scattering in proportion to the density of states in r2SCAN with spin-orbit coupling predicts that rhombohedral antimony telluride (temperature: 600) has a thermopower of the undoped material at 600 K with DOS-proportional scattering of -15 μV/K.